DFT-r2SCAN gives Ti6RhGe2 (P-62m) a field gradient Vzz (Rh) of 19.5 ×10²¹ V/m², a field gradient's asymmetry (Rh) of 0.00, a field gradient Vzz (Ge) of 10.3 ×10²¹ V/m², a field gradient's asymmetry (Ge) of 0.02, a quadrupole coupling size (Ge) of 48.9 MHz and a highest NQR line (Ge) of 8.15 MHz.
DFT-r2SCAN gives BaAg<sub>2</sub>Sn<sub>2</sub> (No. 139) a field gradient Vzz (Sn) of 9.18 ×10²¹ V/m² and a field gradient's asymmetry (Sn) of 0.00.
r2SCAN+U+rVV10 gives CrBr<sub>2</sub> (No. 12) a field gradient Vzz (Cr) of -5.28 ×10²¹ V/m², a field gradient's asymmetry (Cr) of 0.06, a quadrupole coupling size (Cr) of 19.2 MHz, a highest NQR line (Cr) of 9.59 MHz, a field gradient Vzz (Br) of -12.1 ×10²¹ V/m² and a field gradient's asymmetry (Br) of 0.31.
DFT-r2SCAN predicts that FePt<sub>4</sub>ZnGa<sub>2</sub> (No. 123) has a field gradient Vzz (Zn) of 1.33 ×10²¹ V/m², a field gradient's asymmetry (Zn) of 0.00, a quadrupole coupling size (Zn) of 3.91 MHz and a highest NQR line (Zn) of 1.17 MHz.
DFT-r2SCAN predicts that BaCa<sub>3</sub>Ir (No. 194) has a field gradient Vzz (Ca) of -2.56 ×10²¹ V/m², a quadrupole coupling size (Ca) of 2.52 MHz and a highest NQR line (Ca) of 0.528 MHz.
DFT-r2SCAN predicts that Ca(OH)Br (P63mc) has a field gradient Vzz (Ca) of 3.66 ×10²¹ V/m², a field gradient's asymmetry (Ca) of 0.00, a quadrupole coupling size (Ca) of 3.62 MHz, a highest NQR line (Ca) of 0.775 MHz, a field gradient Vzz (O) of 11.7 ×10²¹ V/m² and a field gradient's asymmetry (O) of 0.00.
DFT-r2SCAN predicts that Ba2NdRuO6 (C2/m) has a field gradient Vzz (Ba) of -2.38 ×10²¹ V/m², a field gradient's asymmetry (Ba) of 0.69, a quadrupole coupling size (Ba) of 13.6 MHz, a highest NQR line (Ba) of 7.32 MHz, a field gradient Vzz (Ru) of 0.26 ×10²¹ V/m² and a field gradient's asymmetry (Ru) of 0.12.
DFT-r2SCAN predicts that Mg<sub>2</sub>Ni<sub>3</sub>Ge (No. 166) has a field gradient Vzz (Mg) of -0.60 ×10²¹ V/m², a field gradient's asymmetry (Mg) of 0.00, a quadrupole coupling size (Mg) of 2.89 MHz, a highest NQR line (Mg) of 0.867 MHz, a field gradient Vzz (Ni) of -3.42 ×10²¹ V/m² and a field gradient's asymmetry (Ni) of 0.97.